Calculated properties

Crystal; Space group; Case; Theory; Remark; ε(0/-1) − Ev [eV]; Ec − ε(0/-1) [eV]
AgMgAsO4; I-4; Si on As's site; HSE06; further charges may be stable; 1.21; 2.31